DFT results

| Formula | Space group | Case | Functional | Result |
|---|---|---|---|---|
| kesterite Cu₂MgSnSe₄ | - | Al on the Mg site, in the growth regime where the defect forms most readily | r2SCAN with HSE06 band edges | formation energy with Fermi level in mid gap 0.11 eV |
| Rh2Zn3 | P4/m | - | DFT (r2SCAN) | mean Bader charge (Rh) -0.55 e; mean Bader charge (Zn) 0.37 e |
| Tl₃Cr₂HfSe₆ | C2/m | - | DFT (r2SCAN) | field gradient Vzz (Cr) -0.36 ×10²¹ V/m²; field gradient's asymmetry (Cr) 0.25; quadrupole coupling size (Cr) 1.32 MHz; highest NQR line (Cr) 0.666 MHz; field gradient Vzz (Hf) 2.53 ×10²¹ V/m²; field gradient's asymmetry (Hf) 0.13 |
| Rb₃AsS₃ | P2₁3 | - | r2SCAN+rVV10 | energy above hull 0.0 meV/atom; cohesive energy 3.23 eV/atom; density 3.13 g/cm³ |